Computed values

SrAg3Rh4O12 [Im-3] by DFT (r2SCAN) → η of the EFG at O 0.13, O quadrupolar coupling magnitude 9.00 MHz, highest-frequency O NQR line 2.69 MHz
CsLi₃Sn₄Br₁₂ [Im3̄] by r2SCAN+rVV10 → η of the EFG at Sn 0.00, electric field gradient Vzz at Br 17.1 ×10²¹ V/m², η of the EFG at Br 0.77, Br quadrupolar coupling magnitude 128 MHz, highest-frequency Br NQR line 69.8 MHz
La3NiPt2Zn3 [P-62m] by DFT (r2SCAN) → η of the EFG at La 0.94, La quadrupolar coupling magnitude 23.7 MHz, highest-frequency La NQR line 4.60 MHz, electric field gradient Vzz at Zn 3.26 ×10²¹ V/m², η of the EFG at Zn 0.08
Ba₄PtAg [C2/c] by r2SCAN+rVV10 → η of the EFG at Ag 0.30
LiSrMgAu₂ [I4̄m2] by DFT (r2SCAN) → η of the EFG at Mg 0.00, Mg quadrupolar coupling magnitude 0.892 MHz, highest-frequency Mg NQR line 0.268 MHz
LiCuPu₂O₂Se₂ [P4̄m2] by DFT (r2SCAN) → η of the EFG at Se 0.90
EuPtSi [P2₁3] by DFT (r2SCAN) → η of the EFG at Eu 0.00, electric field gradient Vzz at Si 3.59 ×10²¹ V/m², η of the EFG at Si 0.00
HgMn₃O₇ [R3̄] by r2SCAN+U → η of the EFG at Mn 0.91